Simulation summary

* rhombohedral CoPd intermetallic [R-3m]: RPBE net magnetic moment per formula unit 2.15 μB
* rhombohedral sodium tantalum tungsten boride NaTaWB₆ [R-3m]: r²SCAN net magnetic moment per formula unit 0.00 μB
* orthorhombic strontium silver germanide Sr₄Ag₃Ge [Pmm2]: r²SCAN net magnetic moment per formula unit 0.31 μB
* orthorhombic ZrAsSe [Immm]: r2SCAN+rVV10 net magnetic moment per formula unit 0.00 μB
* NaCuPdBr6 [R3]: r²SCAN net magnetic moment per formula unit 0.00 μB
* NbWMoO9 [P3m1]: optB86b-vdW net magnetic moment per formula unit 0.00 μB
* monoclinic molybdenum indium oxide MoInO₄ [P2₁/c]: PBEsol net magnetic moment per formula unit 0.44 μB
* rhombohedral Sc₃NiPt₃ intermetallic [R-3]: r²SCAN net magnetic moment per formula unit 0.00 μB